Calculated properties

Compound  Symmetry  Case  Theory  Remark  Result
Cs3HClF  P21/m  -  r²SCAN+rVV10  -  Cl NQCC (absolute value) 1.94 MHz; frequency of the uppermost Cl NQR line 1.08 MHz; electric field gradient (EFG) Vzz at fluorine nuclei 0.63 ×10²¹ V/m²; ηQ(F) 0.43
Nd7Pt3  P63mc  -  r²SCAN  -  G 16.6 GPa; elastic modulus 45.3 GPa; Poisson ratio (ν) 0.36; density ρ 9.14 g/cm³; bulk modulus B 54.9 GPa; elastic anisotropy (universal index) 0.08
Al4B3P7  Imm2  -  r²SCAN  -  unit-cell edge length a 3.537 Å; lattice constant b 24.84 Å; unit-cell parameter c 5.219 Å; density ρ 2.587 g/cm³; average nearest-neighbor distance ⟨dNN⟩ 2.112 Å
Na2Ni2Mo3O12  P212121  -  r²SCAN+U  -  E_form -1.91 eV/atom
Y2GeNbN5  Cmc21  holes  r²SCAN + SOC  The undoped crystal's own electrons and holes change the coefficient by 10 μV/K or more up to 10¹⁸ per cm³ at 600 K and up to 10¹⁹ at 900 K, and the second set's often at heavier doping and lower temperature too. Those values, of which some even have their sign reversed, hang on the gap, and on giving electrons and holes the same relaxation time. r2SCAN usually makes a gap too narrow. HSE06 gives these bands a gap of 1.09 eV  Seebeck coefficient at 900 K and a carrier concentration of 1e+18 cm⁻³ -99 μV/K; Seebeck coefficient at 900 K and a carrier concentration of 1e+19 cm⁻³ 341 μV/K; Seebeck coefficient at 900 K and a carrier concentration of 1e+20 cm⁻³ 285 μV/K; Seebeck coefficient at 900 K and a carrier concentration of 1e+21 cm⁻³ 131 μV/K
PtAuAl2  P4mm  -  r²SCAN  -  K0 148 GPa
Ba2YCu3O6F  Pmmm  -  r²SCAN+U  -  Ba 5p electron count per atom (filled states) 5.9; mean energy of the filled barium 5p states measured from the valence band edge -11.14 eV; Y 4d electron count per atom (filled states) 1.2; mean energy of the filled yttrium 4d states measured from the valence band edge -3.26 eV; Cu 3d electron count per atom (filled states) 9.2; mean energy of the filled copper 3d states measured from the valence band edge -3.90 eV
arsenopyrite-type rhodium diantimonide  -  -  r²SCAN + SOC  The undoped crystal's own electrons and holes change the coefficient by 10 μV/K or more up to 10¹⁹ per cm³ at 300 K, up to 10²⁰ at 600 K and up to 10²⁰ at 900 K, and the second set's often at heavier doping and lower temperature too. Those values, of which some even have their sign reversed, hang on the gap, and on giving electrons and holes the same relaxation time. HSE06 gives these bands a gap of 0.14 eV  undoped electrical conductivity over relaxation time along the best-conducting direction at 300 K 0.72 ×10¹⁸ per Ω m s; undoped electrical conductivity over relaxation time along the best-conducting direction at 600 K 5.1 ×10¹⁸ per Ω m s; undoped electrical conductivity over relaxation time along the best-conducting direction at 900 K 13 ×10¹⁸ per Ω m s; undoped σ/τ along the second-best conducting axis at 300 K 0.45 ×10¹⁸ per Ω m s; undoped σ/τ along the second-best conducting axis at 600 K 3.3 ×10¹⁸ per Ω m s; undoped σ/τ along the second-best conducting axis at 900 K 9.5 ×10¹⁸ per Ω m s
Zr3FeGe2  Pnma  -  r²SCAN  -  shortest Fe–Ge bond length 2.42 Å; shortest Zr–Fe bond length 2.64 Å; shortest Zr–Ge bond length 2.77 Å
monazite-type cerium(III) arsenate  -  -  r²SCAN+U  -  Ce a-axis RMS displacement at 298 K 0.079 Å; root-mean-square displacement of cerium atoms along b at 298 K 0.074 Å; √⟨u_c²⟩ of Ce at 298 K 0.078 Å; As a-axis RMS displacement at 298 K 0.066 Å; root-mean-square displacement of arsenic atoms along b at 298 K 0.069 Å; √⟨u_c²⟩ of As at 298 K 0.070 Å
ordered Mg0.5Cd0.25Zn0.25Se0.75S0.25  Amm2  -  OFR2  -  electron band mass 0.17 mₑ
KZn2BS3Cl2  R32  -  r²SCAN  -  electron band mass 1.91 mₑ
chalcopyrite copper gallium disulfide  -  -  r²SCAN  -  Bader partial charge averaged over Cu sites 0.53 e; Bader partial charge averaged over Ga sites 1.30 e; Bader partial charge averaged over S sites -0.92 e
ScSe/Si(111) contact  -  -  r²SCAN with HSE06 band edges  this method failed its lab check  Schottky barrier height for electrons 0.29 eV; Schottky barrier height for holes 0.83 eV
CsTlFeBr4  P21/m  -  HSE06  -  maximum absolute site-projected moment within Fe spheres 3.52 μB
boron monoselenide  R3m  -  vdW-DF-cx  -  mean atomic volume 16.2 Å^3/atom